{"formula": "Sr-Au-Ga compound SrAu₂Ga₂", "sg": "P4/nmm", "xc": "r2SCAN meta-GGA", "conventional cell volume (10 atoms) [Å³]": 213.8}
{"formula": "titanium cobalt nickel silicide TiCoNiSi₃", "sg": "R3m", "xc": "PET-OMat-S (machine-learned potential)", "unit-cell volume (hexagonal axes, 18 atoms) [Å³]": 247.9}
{"formula": "AgMnSi₃O₈", "sg": "Pc", "xc": "PBE+U", "conventional cell volume (Z = 2) [Å³]": 374.9}
{"formula": "TlB₃O₅ (thallium triborate)", "sg": "C2/c", "xc": "r2SCAN meta-GGA", "conventional cell volume [Å³]": 784.1, "number of atoms in the cell": 72}